## La4SiAsSe2 (P2/m)
r2SCAN+rVV10 results
E above hull: 8 meV per atom
E_coh: 5.62 eV/atom
density of states at the Fermi level: 0.27 per eV per atom
bare Sommerfeld coefficient: 5.12 mJ/(mol K²)
calculated density: 5.80 g/cm^3

## KCu3Cl6 (C2/m, #12)
r2SCAN results
E above hull: 38 meV per atom
E_coh: 3.03 eV/atom
density of states at the Fermi level: 0.29 per eV per atom
bare Sommerfeld coefficient: 6.9 mJ/(mol K²)
calculated density: 3.29 g/cm^3

## Al0.67Y0.33O1.5 glass
r2SCAN+rVV10 results
remark: a learned potential made the glass
vibrational entropy at 300 K: 1.94 k_B per atom
zero-point energy per atom: 80.8 meV per atom

## Pd2AgAs (P4/mmm)
r2SCAN results
E above hull: 112 meV per atom
E_coh: 3.65 eV/atom
density of states at the Fermi level: 0.34 per eV per atom
bare Sommerfeld coefficient: 3.20 mJ/(mol K²)
calculated density: 10.27 g/cm^3

## Y2In3Si2 (C2/m, #12)
r2SCAN results
E above hull: 63 meV per atom
E_coh: 4.05 eV/atom
density of states at the Fermi level: 0.27 per eV per atom
bare Sommerfeld coefficient: 4.48 mJ/(mol K²)
calculated density: 6.15 g/cm^3

## lutetium (Lu) (P63/mmc, #194)
r2SCAN results
entropy of lattice vibrations at 50 K: 9.0 J/(mol K)
entropy of lattice vibrations at 100 K: 22.3 J/(mol K)
entropy of lattice vibrations at 200 K: 38.4 J/(mol K)
entropy of lattice vibrations at 298 K: 48.1 J/(mol K)
entropy of lattice vibrations at 600 K: 65.4 J/(mol K)
entropy of lattice vibrations at 1000 K: 78.1 J/(mol K)
measured: standard entropy 50.96 J/(mol K) (hcp, 298.15 K)

## amorphous Ta50La25Nb25 oxide
r2SCAN+rVV10 results
remark: a learned potential made the glass
vibrational entropy at 300 K: 2.57 k_B per atom
zero-point energy per atom: 67.9 meV per atom

## RbAuPb2 (Cmcm, #63), element: Au
a learned potential, harmonic, on a structure that the potential relaxed and DFT didn't results
edge ratio ν_high/ν_low of the lowest-lying vibrational band gap predicted by an ML potential (1 for a gapless spectrum): 1
MLIP zero-point energy E_ZPE: 13.2 meV per atom
harmonic lattice entropy at 298 K from ML force field phonons: 216.8 J/(mol K)
gold phonon band centre from a machine-learned interatomic potential: 70 cm⁻¹
MLIP-predicted per-axis RMS thermal displacement of Au atoms at 298 K: 0.137 Å